First-principles data

DFT-LDA predicts that SnSiGe2 [C2/m] has a frequency of the lowest Γ-point optical mode (negative values denote imaginary frequencies) of 51.40 cm^-1.
r2SCAN+rVV10 gives Si25.7Al6.3Mg5.5Ca4.6O31.8N26.1 glass (remark: a learned potential made the glass) an average Born effective charge of Al of 2.71 e, an average Born effective charge of Ca of 2.44 e, an average Born effective charge of Mg of 2.07 e, an average Born effective charge of N of -2.24 e, an average Born effective charge of O of -1.90 e and an average Born effective charge of Si of 3.09 e.
HSE06 hybrid DFT predicts that a 2D form of tetragonal MoCu2Se4 [I-42m] (3 layers) has a surface EA of 4.20 eV.
r2SCAN meta-GGA predicts that Sr2PbTiO6 [P21/c] has a heat of formation of -2.66 eV per atom.
r2SCAN+rVV10 predicts that monoclinic ZrK2Br2Cl4 [C2/m] has a K-site V_zz of 0.33 ×10²¹ V/m², a η of the EFG at K of 0.93, an abs(C_Q) for K of 0.480 MHz, a highest pure quadrupole resonance frequency of potassium of 0.273 MHz, a Zr-site V_zz of 3.72 ×10²¹ V/m² and a η of the EFG at Zr of 0.24.
rev-vdW-DF2 gives tetragonal SiSSe [I-4m2] a heat of formation of -0.50 eV per atom.
HSE06 hybrid DFT predicts that trigonal Mn2RbCs3Cl8 [P-3m1] has a calculated electronic band gap of 5.31 eV.
r2SCAN meta-GGA gives rhombohedral lutetium sesquioxide (Lu2O3) [R-3c] (at 300 K) a median MFP of heat-carrying phonons of 140 nm, a κ-weighted median phonon speed of 2.6 km/s and a τ_median of heat-conducting phonons of 46 ps.
r2SCAN meta-GGA gives ScMgAl2 [Cmcm] a Fermi-level DOS projected onto Sc 3d orbitals (per eV per Sc atom) of 0.61 and a Fermi-level DOS projected onto Al 3p orbitals (per eV per Al atom) of 0.22.
r2SCAN meta-GGA gives the (001) surface of Ba8NiPdAu2 [P2/m] (ending in half a plane of Au over 2 Ba) an outward relaxation of surface Au atoms relative to the slab center of -0.11 Å.
r2SCAN+rVV10 with HSE06 band edges predicts that the Zn_Al defect in tetragonal AlZn2AgTe4 [I-42m] (in the growth that favours it most) has a formation energy at the VBM for charge state 0 of 0.88 eV and a formation energy at the VBM for charge state -1 of 0.93 eV.
r2SCAN meta-GGA gives ErGa [Cmcm] a R(450 nm) of 38 %, a R(550 nm) of 46 %, a R(633 nm) of 47 % and a R(650 nm) of 48 %.
r2SCAN meta-GGA predicts that MoRh2Pt2 [C2/m] has a modulus of elasticity in shear of 133 GPa, an E-modulus of 346 GPa, a lateral contraction ratio ν of 0.30, a ρ of 15.7 g/cc, an inverse volume compressibility of 285 GPa and a universal anisotropy factor A_U of 0.40.
r2SCAN meta-GGA gives monoclinic UPa2La3N6 [C2/m] a cell volume per atom of 16.6 A^3/atom.
r2SCAN meta-GGA predicts that monoclinic Zn2PdLa2 [C2/m] has a N(E_F) of 0.68 per eV per atom.
r2SCAN meta-GGA predicts that hexagonal lithium iodate has a lattice constant a of 5.476 Å, a lattice constant c of 5.143 Å, a ρ of 4.521 g/cc and a mean nearest-neighbor separation of 1.864 Å. Measurements on LiIO3 (P63) find a = 5.481 Å and a density of 4.5 g/cm³ (α, hexagonal, 293 K).